First-principles data

[PBEsol] InGa2Al3N6 (#156), (0001) plane strained biaxially by -0.75% (remark: doubtful): static dielectric constant ε0 = 10.0
[r2SCAN+rVV10] InAl2Sb3 (#9), T = 600 K: κ_lat = 6.8 W/mK, phonon thermal conductivity of the isotopically pure crystal = 6.8 W/mK, phonon thermal conductivity κph in grains of size 100 nm = 2.8 W/mK, lattice thermal diffusivity αL = 5.2 mm²/s, CV = 1.32 MJ/(m³ K), anharmonic phonon linewidth as a percentage of phonon frequency (weighted by heat capacity) = 1.2
[r²SCAN] Y2ZnF8 (#14): formation energy per atom = -3.93 eV per atom
[HSE06+SOC] Ag2TiTeO6 (#146), conduction electrons: Seebeck coefficient at 900 K and a carrier concentration of 1e+18 cm⁻³ = -575 μV/K, Seebeck coefficient at 900 K and a carrier concentration of 1e+19 cm⁻³ = -379 μV/K, Seebeck coefficient at 900 K and a carrier concentration of 1e+20 cm⁻³ = -198 μV/K, Seebeck coefficient at 900 K and a carrier concentration of 1e+21 cm⁻³ = -64 μV/K
[r²SCAN] YZn6Ga6 (#71): elastic constant C44 = 31.7 GPa, elastic constant C55 = 5.6 GPa, elastic constant C66 = 7.7 GPa
[r2SCAN+SOC] CoNi6Al (#123): magneto-crystalline anisotropy energy density K_MCA = 0.63 MJ/m³, magnetocrystalline anisotropy (MCA) = 0.057 meV per magnetic atom, μ₀H_K = 2.2 T, magnetic hardness parameter κ = 1.24, theoretical limit of the magnetic energy product (BH)_max = 102 kJ/m³, spin magnetization = 0.72 T
[MACE-MPA-0 (machine-learned potential)] C15 ZrMo2: lowest q = 0 optical phonon frequency ν_opt (minus sign if imaginary) = 109.6 cm-1
[r2SCAN+rVV10] CrMo2CN2 (#187), Se substituting for N, sublattice concentration 1/8 (remark: doubtful: the cells may be in different spin or electronic states, so their differences needn't come from the stated change): substitution energy E_sub = 2.23 eV